First-principles data

Compound	Symmetry	Theory	Result
Ba(BF4)2	R-3m	r²SCAN	barium 5p occupation number per atom 6.0; barium 5p band centre (filled states only, valence band top at zero) -8.47 eV; boron 2p occupation number per atom 0.8; boron 2p band centre (filled states only, valence band top at zero) -4.14 eV; fluorine 2p occupation number per atom 5.6; fluorine 2p band centre (filled states only, valence band top at zero) -1.92 eV
PdC₆N₂H₁₈Cl₂	C2/m	r²SCAN+rVV10	carbon 2p occupation number per atom 3.1; carbon 2p band centre (filled states only, valence band top at zero) -4.76 eV; chlorine 3p occupation number per atom 5.5; chlorine 3p band centre (filled states only, valence band top at zero) -2.07 eV
Y2Pt4GaGe3	P-4m2	r²SCAN	gallium 4p occupation number per atom 2.3; Ga 4p-band center vs. E_F (occupied states) -3.87 eV; germanium 4s occupation number per atom 1.4; Ge 4s-band center vs. E_F (occupied states) -9.69 eV; germanium 4p occupation number per atom 2.9; Ge 4p-band center vs. E_F (occupied states) -4.19 eV
CuNiTiSc	F4̄3m	r²SCAN	scandium 3d occupation number per atom 2.0; Sc 3d-band center vs. E_F (occupied states) -2.36 eV; titanium 3d occupation number per atom 2.9; Ti 3d-band center vs. E_F (occupied states) -1.88 eV; nickel 3d occupation number per atom 8.8; Ni 3d-band center vs. E_F (occupied states) -2.28 eV
Ni3Ir2	R-3m	r²SCAN	nickel 3d occupation number per atom 8.7; Ni 3d-band center vs. E_F (occupied states) -2.22 eV; iridium 5d occupation number per atom 8.0; Ir 5d-band center vs. E_F (occupied states) -3.70 eV
Ag₂SrTeO₆	P2₁/c	r²SCAN	silver 4d occupation number per atom 9.5; silver 4d band centre (filled states only, valence band top at zero) -3.01 eV; tellurium 5s occupation number per atom 0.7; tellurium 5s band centre (filled states only, valence band top at zero) -9.62 eV; tellurium 5p occupation number per atom 1.2; tellurium 5p band centre (filled states only, valence band top at zero) -5.72 eV
Mg6ZnCrO8	P4/mmm	r²SCAN+U	zinc 3d occupation number per atom 9.9; Zn 3d-band center vs. E_F (occupied states) -8.80 eV; chromium 3d occupation number per atom 4.5; Cr 3d-band center vs. E_F (occupied states) -3.51 eV; oxygen 2p occupation number per atom 5.4; O 2p-band center vs. E_F (occupied states) -6.86 eV
ZnCaSbF	P4/nmm	r²SCAN	fluorine 2p occupation number per atom 5.8; fluorine 2p band centre (filled states only, valence band top at zero) -7.19 eV